Q: What does r²SCAN+SOC give for holes in B₄Y (space group P4/mbm) (remark: The undoped crystal's own electrons and holes change the coefficient by 10 μV/K or more up to 10²¹ per cm³ at 300 K, up to 10²¹ at 600 K and up to 10²¹ at 900 K, and the second set's often at heavier doping and lower temperature too. Those values hang on the overlap, and on giving electrons and holes the same relaxation time. r2SCAN can close a real gap. HSE06 gives these bands no gap)?
A: The S (600 K, doping 1e+18 cm⁻³) is 2 μV K⁻¹, the S (600 K, doping 1e+19 cm⁻³) is 2 μV K⁻¹, the S (600 K, doping 1e+20 cm⁻³) is 3 μV K⁻¹ and the S (600 K, doping 1e+21 cm⁻³) is 7 μV K⁻¹.